First-principles data

According to r²SCAN+rVV10, KCeI4 [C2/m, No. 12] has an energy separation to the next valence band of the same spin of 1.11 eV. At the G₀W₀@r²SCAN, plus r²SCAN's shift by spin-orbit coupling level, BiTeI [P3m1, No. 156] (cell and ions relaxed in r2SCAN+rVV10) shows a calculated minimum direct band gap of 0.75 eV. Experiment gives BiTeI (P-3m1) a band gap of 0.38 eV. According to r2SCAN meta-GGA, Au2ZnBi [P21/m, No. 11] has an Au–Zn nearest-neighbor distance of 2.63 angstrom and an Au–Bi nearest-neighbor distance of 2.89 angstrom. At the r2SCAN meta-GGA level, AuCu3-type UGe3 [Pm-3m, No. 221] shows an interband ε_2 at 0.5 eV of 93, an interband ε_2 at 0.75 eV of 51, an interband ε_2 at 1 eV of 42, an interband ε_2 at 1.25 eV of 40, an interband ε_2 at 1.5 eV of 28 and an interband ε_2 at 2 eV of 30.